DFT results

compound & symmetry & case & functional & density [g cm⁻³] & average nearest-neighbour interatomic distance [angstrom] & cell parameter a [angstrom] & mean interatomic distance between aluminum and its 12 nearest neighbouring atoms [angstrom] & mean interatomic distance between cadmium and its 12 nearest neighbouring atoms [angstrom] \\
\hline
Fe6AlCd & Pm-3 & 1 + 1 superlattice & DFT (PBEsol) & 7.957 & 2.334 & 4.626 & 2.572 & 2.601 \\